Simulation summary

Calculations on wurtzite-derived ZnSiN2 (+3.6% shear strain between [001] and [100]) with HSE06 yield a calculated electronic band gap of 4.82 eV.

With HSE06, we obtain for YS (Fm-3m, #225) (on the lattice of LaS) a calculated electronic band gap of 0.00 eV. Experiment gives unstrained YS (Fm-3m) a band gap of 0 eV (a metal, no gap).